Computed values

Compound  Space group  System  Theory  Remark  Result  measured
thortveitite-type In2Ge2O7  C2/m  -  r2SCAN  -  me* at 3° from the (100) plane normal 0.26 m_e; electron effective mass along b 0.28 m_e; electron mass 3° off the c-axis 0.29 m_e  -
Sc2Sb2Se3Te3  Pm, No. 6  at 2 GPa  LDA  -  computed E_gap 0.37 eV  -
BaMgBe2(BO3)2F2  P-3c1, No. 165  -  r2SCAN  -  average Ba Bader charge 1.71 e; average Mg Bader charge 1.77 e; average Be Bader charge 1.76 e; average B Bader charge 2.42 e; average O Bader charge -1.68 e; average F Bader charge -0.89 e  -
BaZr4S8  R-3m  -  r2SCAN+rVV10  -  rigidity modulus 27.2 GPa; Young's modulus of elasticity 67.3 GPa; Poisson's ratio σ 0.24; mass density 3.64 g/cm³; hydrostatic bulk modulus 39.6 GPa; universal elastic anisotropy index 1.7  -
GaZrBr5  C2/c, No. 15  -  r2SCAN+rVV10  -  average electron effective mass 1.30 m_e  -
CrAu2  Pnma, No. 62  -  r2SCAN  -  total magnetic moment per atom 0.00 Bohr magnetons per atom  -
Zn2TaN3  Cmc2_1, No. 36  point defect Fe_{Zn}, in equilibrium with the phases into which the crystal would decompose  r2SCAN with HSE06 band edges  -  formation energy with the Fermi level at midgap 0.68 eV  -
Ag2CuAsS4  I-4  -  HSE06  -  computed direct gap Eg^dir 1.34 eV; computed band-gap energy (incl. SOC) 1.30 eV  -
Pd(111) on top of TiO2(101) (anatase type)  -  -  r2SCAN+rVV10 with HSE06 band edges  -  φBn 0.45 eV  Pd on TiO2: Schottky barrier for electrons = 0.67 eV (initial value in air, before hydrogen exposure)
BaRh2GaAs  I4mm, No. 107  -  r2SCAN  -  Drude plasma energy ħΩ_p 3.08 eV; square root of the mean-square Fermi velocity 5.54 ×10⁵ m/s; interconnect figure of merit ρλ 30.2 ×10⁻¹⁶ Ω m²; ωp,min 2.63 eV; highest plasma frequency ωp in any direction 3.81 eV; resistivity–mean free path product along the best axis 24.2 ×10⁻¹⁶ Ω m²  -
MgLaZn2Ga  I-4m2  -  WC  -  D(E) averaged from about 0.2 eV below to about 0.2 eV above EF 0.576 states/eV per atom  -
Zr3Cu4Zn4  C2/m, No. 12  -  r2SCAN  -  Zr 4d electron count per atom (filled states) 3.5; occupied Zr 4d band centre relative to EF -1.99 eV; Cu 3d electron count per atom (filled states) 9.7; occupied Cu 3d band centre relative to EF -3.30 eV; Zn 3d electron count per atom (filled states) 9.9; occupied Zn 3d band centre relative to EF -7.30 eV  -
CaC2-III  C2/m, No. 12  -  r2SCAN  -  computed direct gap Eg^dir 3.10 eV  -
Sc4RhPd3  P4/mmm, No. 123  -  r2SCAN  -  elastic stiffness constant C11 164 GPa; elastic stiffness constant C12 112 GPa; elastic stiffness constant C13 108 GPa; elastic stiffness constant C33 167 GPa; elastic stiffness constant C44 47.5 GPa; elastic stiffness constant C66 45.4 GPa  -
HfTa2Te6  C2/m  -  rVV10  -  D(E) averaged from about 0.2 eV below to about 0.2 eV above EF 0.593 states/eV per atom; G_VRH 19.59 GPa; Young's modulus (Voigt–Reuss–Hill average) 49.36 GPa; isotropic Poisson ratio (VRH) 0.260  -
Li4Ba3Bi4(121) slab  Immm, No. 71  -  r2SCAN  -  surface formation energy 0.49 J m-2  -
Y2SeS  R-3m, No. 166  -  r2SCAN  -  visible light transmittance of a 10 nm film 59 %; energy width ΔE of the hyperbolic window 0.54 eV; mean imaginary dielectric constant ε₂ due to interband transitions at wavelengths of 800 to 2500 nm 25  -
Mg2NiGa3  Pmm2, No. 25  -  HSE06  -  volume per atom 17.0 A^3/atom  -
NaTi2O4  Fd-3m, No. 227  -  PBEsol  -  D(E) averaged from about 0.4 eV below to about 0.4 eV above EF 0.336 states/eV per atom; E − E(Pnma) 20.41 meV atom⁻¹  -
Ra3LaO4  C2/m, No. 12  -  PBEsol  -  volume per atom 20.8 A^3/atom  -
C15H15N5O2  P-1, No. 2  -  r2SCAN+rVV10 shifted to the HSE06 gap  -  refractive index at 589 nm in a direction 32° from the a axis 1.80; real part of the refractive index at 589 nm with the electric field 42° off the b axis 2.59; 589 nm refractive index for polarization 26° off the c-axis 4.75  -
CaTi2O5  C2, No. 5  hole transport  r2SCAN + SOC  The holes are so heavy that they may hop rather than move in bands, which the calculation assumes  maximum S²σ/τ at 300 K 6.2 ×10¹⁰ W/(m K² s); maximum S²σ/τ at 600 K 9.1 ×10¹⁰ W/(m K² s); maximum S²σ/τ at 900 K 11 ×10¹⁰ W/(m K² s)  -
C3H6BiN9O  P2_1/c, No. 14  -  r2SCAN+rVV10  -  rigidity modulus 9.9 GPa; Young's modulus of elasticity 25.5 GPa; Poisson's ratio σ 0.29; mass density 2.92 g/cm³; hydrostatic bulk modulus 20.3 GPa; universal elastic anisotropy index 0.82  -
Mg2TaN3  Cmc2_1, No. 36  -  LDA  -  volume per atom 12.7 A^3/atom  -